First-principles data

At the r2SCAN + spin-orbit coupling level, electrons in As2S5 (space group C2/c) shows a highest power factor over relaxation time (300 K) of 19 ×10¹⁰ W/(m K² s), a highest power factor over relaxation time (600 K) of 31 ×10¹⁰ W/(m K² s) and a highest power factor over relaxation time (900 K) of 40 ×10¹⁰ W/(m K² s).